Sr2Sc2Sb2S (I4/mmm) by r²SCAN+rVV10 -> resistivity times mean free path along worst axis 70.4 ×10⁻¹⁶ Ω m², spin polarisation of current 31 %
BaPdZnAl (R3m) by DFT (r2SCAN) -> electrons per atom (filled shells, Al 3p) 2.9, band centre from the Fermi level (filled shells, Al 3p) -2.41 eV